## ScMn2Si2 in I4/mmm
DFT (PBEsol) results
unit cell volume: 141.2 Å³
number of formula units Z: 2

## ZnRhTe in P-3m1
r2SCAN+D4 results
unit cell volume: 113.9 Å³
number of formula units Z: 2

## Y4CdS2 in Cmcm
DFT (r2SCAN) results
unit cell volume (Z = 4): 701.4 Å³

## Cs2TaNbO6 in Imm2
DFT (r2SCAN) results
unit cell volume: 357.1 Å³
number of atoms in the cell: 20

## ZrSnPt2S8 in C2/m
PET-OMat-S (machine-learned potential) results
unit cell volume: 535.0 Å³
number of atoms in the cell: 24

## V6CoSe2 in P-62m
AM05 results
unit cell volume (9 atoms): 118.3 Å³

## Li3ZnInS4 in Pmn21
DFT (r2SCAN) results
unit cell volume: 344.7 Å³
number of formula units Z: 2

## B1 ZnS
rev-vdW-DF2 results
unit cell volume (Z = 4): 131.1 Å³